First-principles data

Ra4Nb6O13 (I4/mmm), (001) surface / PBEsol / work function: 1.89 eV